DFT results

Formula, Space group, Case, Method, Remark, Result, measured
Ag2Co5Cu, Cmmm, -, PBEsol+DMFT, -, electronic heat capacity coefficient γ 254.40 mJ/(mol K²), -
AuSn with Al on 1 of 10 Sn sites, -, -, r2SCAN meta-GGA, -, volume change on forming from the elements 2.42 %; heat of formation -0.1995 eV/atom; energy above competing phases 0.0144 eV/atom, -
TaCoPtAl, F-43m, -, PBEsol+DMFT, -, electronic heat capacity coefficient γ 23.160 mJ/(mol K²), -
Sr2Pt4AuGe3, P-4m2, -, r2SCAN meta-GGA, -, energy above hull 48 meV/atom; cohesive energy 4.90 eV/atom; states at Fermi level 0.44 per eV per atom; unenhanced Sommerfeld coefficient 10.5 mJ/(mol K²); density 11.27 g/cm³; formation energy with spin-orbit coupling -0.738 eV/atom, -
W3TiC2Si2, P3m1, -, PBEsol+DMFT, -, electronic heat capacity coefficient γ 7.672 mJ/(mol K²), -
Au2AgCoIn2, P-4m2, -, PBEsol+DMFT, not the ground state, electronic heat capacity coefficient γ 92.82 mJ/(mol K²), -
MgZr2Rh, P4mm, -, r2SCAN meta-GGA, -, energy above hull 26 meV/atom; cohesive energy 5.05 eV/atom; states at Fermi level 0.40 per eV per atom; unenhanced Sommerfeld coefficient 3.76 mJ/(mol K²); density 6.54 g/cm³, -
ordered GeTe0.25Se0.75, R3m, -, PET-OMAD-S (machine-learned potential), -, mean linear thermal expansion coefficient at 300 K 20.59 10⁻⁶/K; mean Grüneisen parameter at 300 K 1.245; heat capacity at constant pressure at 300 K 49.58 J/(mol K); entropy at 298.15 K 83.76 J/(mol K), -
ordered Ga0.5Al0.5Sb, Pmm2, -, r2SCAN meta-GGA, -, lowest optical phonon at the zone centre (negative if imaginary) 47.65 cm⁻¹; mean linear thermal expansion coefficient at 300 K 5.331 10⁻⁶/K; mean Grüneisen parameter at 300 K 0.663; heat capacity at constant pressure at 300 K 46.60 J/(mol K); entropy at 298.15 K 70.60 J/(mol K), -
Ru2PtCuAl2, Cmmm, -, PBEsol+DMFT, -, electronic heat capacity coefficient γ 12.462 mJ/(mol K²), -
YCu9In2, R-3m, -, r2SCAN meta-GGA, -, energy above hull 16 meV/atom; cohesive energy 3.81 eV/atom; states at Fermi level 0.40 per eV per atom; unenhanced Sommerfeld coefficient 11.3 mJ/(mol K²); density 8.52 g/cm³, -
VRe, Pm-3m, -, r2SCAN meta-GGA, -, energy above hull 0.0 meV/atom; cohesive energy 6.55 eV/atom; states at Fermi level 0.43 per eV per atom; unenhanced Sommerfeld coefficient 2.04 mJ/(mol K²); density 14.28 g/cm³; formation energy with spin-orbit coupling -0.421 eV/atom, -
Zr8Co2Ni, C2/m, -, r2SCAN meta-GGA, -, energy above hull 88 meV/atom; cohesive energy 5.53 eV/atom; states at Fermi level 0.78 per eV per atom; unenhanced Sommerfeld coefficient 20.4 mJ/(mol K²); density 7.02 g/cm³, -
MgTaRuIr, F-43m, -, DFT (PBEsol), -, lowest optical phonon at the zone centre (negative if imaginary) 156.2 cm⁻¹; mean linear thermal expansion coefficient at 300 K 6.277 10⁻⁶/K; mean Grüneisen parameter at 300 K 1.736; heat capacity at constant pressure at 300 K 92.32 J/(mol K); entropy at 298.15 K 117.12 J/(mol K), -
LaYGa3, Cmcm, -, r2SCAN meta-GGA, -, energy above hull 5 meV/atom; cohesive energy 4.11 eV/atom; states at Fermi level 0.39 per eV per atom; unenhanced Sommerfeld coefficient 4.60 mJ/(mol K²); density 6.06 g/cm³, -
Sr2NiRh3As4, P-4m2, -, r2SCAN meta-GGA, -, energy above hull 69 meV/atom; cohesive energy 4.39 eV/atom; states at Fermi level 0.61 per eV per atom; unenhanced Sommerfeld coefficient 14.3 mJ/(mol K²); density 7.52 g/cm³, -
FeNi2Cu, R-3m, -, r2SCAN meta-GGA, -, energy above hull 92 meV/atom; cohesive energy 4.47 eV/atom; states at Fermi level 0.66 per eV per atom; unenhanced Sommerfeld coefficient 6.24 mJ/(mol K²); density 8.87 g/cm³, -
calcium gallate (CaGa2O4), Pna2_1, -, r2SCAN meta-GGA, -, vibrational entropy (50 K) 9.8 J/(mol K); vibrational entropy (100 K) 36.4 J/(mol K); vibrational entropy (200 K) 93.1 J/(mol K); vibrational entropy (298 K) 141.4 J/(mol K); vibrational entropy (600 K) 245.0 J/(mol K); vibrational entropy (1000 K) 329.7 J/(mol K), -
MgNiGa, P-62m, -, PBEsol+DMFT, -, electronic heat capacity coefficient γ 3.627 mJ/(mol K²), -
Au4Al in which zinc replaces 3 of 16 gold atoms, -, -, r2SCAN meta-GGA, -, volume change on forming from the elements -1.37 %; heat of formation -0.253 eV/atom; energy above competing phases 0.012 eV/atom, -
LaSnSb, Cmcm, -, r2SCAN+rVV10, -, energy above hull 130 meV/atom; cohesive energy 4.38 eV/atom; states at Fermi level 0.45 per eV per atom; unenhanced Sommerfeld coefficient 3.15 mJ/(mol K²); density 7.23 g/cm³; formation energy with spin-orbit coupling -0.888 eV/atom, -
Ca2YRhO6, P2_1/c, -, r2SCAN meta-GGA, -, energy above hull 52 meV/atom; cohesive energy 5.62 eV/atom; states at Fermi level 0.38 per eV per atom; unenhanced Sommerfeld coefficient 8.9 mJ/(mol K²); density 4.82 g/cm³, -
Sc3Se4, R-3m, -, r2SCAN+rVV10, -, energy above hull 105 meV/atom; cohesive energy 5.23 eV/atom; states at Fermi level 0.29 per eV per atom; unenhanced Sommerfeld coefficient 4.83 mJ/(mol K²); density 4.62 g/cm³, -
CoCu3Ni, Cm, -, PBEsol+DMFT, -, electronic heat capacity coefficient γ 88.65 mJ/(mol K²), -
SrPd2Pt2Ag, Imm2, -, PBEsol+DMFT, -, electronic heat capacity coefficient γ 5.778 mJ/(mol K²), -
VHf2SeS5, Cm, under 2 GPa pressure, PBEsol+DMFT, -, electronic heat capacity coefficient γ 38.178 mJ/(mol K²), -
MoAl5, P6_322, -, PBEsol+DMFT, -, electronic heat capacity coefficient γ 2.604 mJ/(mol K²), -
ordered Ta0.5Nb2.5Cd2, Cmmm, -, PBEsol+DMFT, -, electronic heat capacity coefficient γ 6.760 mJ/(mol K²), -
LaY2In3Te6, C2/m, -, r2SCAN+rVV10, -, isochoric heat capacity (50 K) 182 J/(mol K); isochoric heat capacity (100 K) 258 J/(mol K); isochoric heat capacity (200 K) 288 J/(mol K); isochoric heat capacity (298 K) 294 J/(mol K); isochoric heat capacity (600 K) 298 J/(mol K); isochoric heat capacity (1000 K) 299 J/(mol K), -
ZnGaPS, R3m, -, r2SCAN meta-GGA, -, isochoric heat capacity (50 K) 20.8 J/(mol K); isochoric heat capacity (100 K) 47.6 J/(mol K); isochoric heat capacity (200 K) 77.6 J/(mol K); isochoric heat capacity (298 K) 88.4 J/(mol K); isochoric heat capacity (600 K) 96.8 J/(mol K); isochoric heat capacity (1000 K) 98.8 J/(mol K), -
La8Ir5Cu, I-4, -, r2SCAN meta-GGA, -, energy above hull 9 meV/atom; cohesive energy 5.75 eV/atom; states at Fermi level 0.23 per eV per atom; unenhanced Sommerfeld coefficient 7.4 mJ/(mol K²); density 9.64 g/cm³; formation energy with spin-orbit coupling -0.644 eV/atom, -
Bi2Te3, R3m, -, r2SCAN+rVV10, -, vibrational entropy (50 K) 57.0 J/(mol K); vibrational entropy (100 K) 124.0 J/(mol K); vibrational entropy (200 K) 205.0 J/(mol K); vibrational entropy (298 K) 253.5 J/(mol K); vibrational entropy (600 K) 340.0 J/(mol K); vibrational entropy (1000 K) 403.5 J/(mol K), "Bi2Te3 (trigonal, R-3m): standard entropy = 251 J/(mol K)"